First-principles data

Q: What does DFT-PBEsol give for Nb2AgC (R-3m)?
A: The Debye temperature (elastic) is 435.4 K.

Q: What does GW (G₀W₀@r2SCAN) give for TiZr$_2$Pb$_3$O$_9$ (No. 8)?
A: The calculated E$_g$^dir is 4.38 eV, the quasiparticle weight at the valence band maximum is 0.77, the QP weight at the CBM is 0.83, the calculated band gap in the presence of spin-orbit coupling is 3.91 eV and the calculated direct band gap with SOC is 4.18 eV.